Calculated properties

GGA-PBE run on CsSrCl3 [Cmcm] finished: unit cell volume (Z = 4) = 712.8 Å³
GFN1-xTB (tight binding) run on Ga3Al3As5Sb [No. 156] finished: unit cell volume (12 atoms) = 282.9 Å³, volume per atom = 23.57 Å³
r²SCAN run on NaLiZn2Bi2 [No. 164] finished: unit-cell volume = 145.6 Å³, number of atoms in the cell = 6
SevenNet-l3i5 (machine-learned potential) run on InGaScAlS6 [No. 146] finished: volume of the conventional unit cell (hexagonal axes) = 601.3 Å³, number of atoms in the cell = 30
r²SCAN run on SrCaAuO2Cl [P2/m] finished: volume of the unit cell = 246.2 Å³, number of atoms in the cell = 12
r²SCAN run on PbHg3S4 [No. 121] finished: volume of the unit cell (16 atoms) = 450.6 Å³
r²SCAN run on TaWTi2 [No. 225] finished: volume of the conventional unit cell = 264.8 Å³, number of formula units Z = 4
LDA run on CdPbO2 [No. 99] finished: unit cell volume = 199.9 Å³, number of atoms in the cell = 12
r²SCAN run on SrNiSiN [P4/nmm] finished: conventional cell volume (8 atoms) = 123.8 Å³
GGA-PBEsol run on CuZn2O3 [No. 156] finished: unit cell volume (12 atoms) = 139.4 Å³
r²SCAN run on LiBa2AgBi2 [P-6m2] finished: unit cell volume = 200.6 Å³, number of formula units Z = 1, volume per atom = 33.43 Å³
r2SCAN+rVV10 run on Rb5Br2Cl3 [No. 12] finished: volume of the conventional unit cell = 751.4 Å³, number of formula units Z = 2, volume per atom = 37.57 Å³